Calculated properties

Formula, Space group, Theory, Result
RbBaCrF6, Imma, r²SCAN+U, F 2p orbital occupancy per atom 5.7; centroid of the occupied F 2p PDOS (E_VBM = 0) -3.23 eV
cubic Ho4NiGa12, Im-3m, r²SCAN, Ho 5d orbital occupancy per atom 2.4; centroid of the occupied Ho 5d PDOS (E_F = 0) -2.93 eV; Ni 3d orbital occupancy per atom 8.9; centroid of the occupied Ni 3d PDOS (E_F = 0) -2.39 eV; Ga 4s orbital occupancy per atom 1.1; centroid of the occupied Ga 4s PDOS (E_F = 0) -6.49 eV